{"compound": "post-perovskite CaPtO3", "system": "hole transport", "method": "HSE06 + SOC", "thermopower S with 1e+18 carriers/cm³ at 900 K [μV/K]": 845, "thermopower S with 1e+19 carriers/cm³ at 900 K [μV/K]": 647, "thermopower S with 1e+20 carriers/cm³ at 900 K [μV/K]": 448, "thermopower S with 1e+21 carriers/cm³ at 900 K [μV/K]": 249}